Compound  Space group  System  Functional  Magnetic ions' share of the states at the poorer edge of the gap by DMFT, taken as 0 if there is no gap or a wide band sets it [%]  Electronic heat capacity coefficient by DMFT [mJ/(mol K²)]
V8Ga  R-3, rhombohedral  double counting: fixed, bands: pbesol, kelvin: 600  PBEsol+DMFT at 600 K with a fixed double counting  0.00  48.51
Ti2NbMo2  R-3m, rhombohedral  -  PBEsol+DMFT at 600 K with a fixed double counting  0.00  17.60